Within DFT-r2SCAN, MgRh2Pb (space group Fm-3m) is found to have a volumetric mass density of 11.10 g/cc, a cohesive energy of the solid of 4.22 eV atom⁻¹ and a total DOS at the Fermi energy of 0.50 per eV per atom.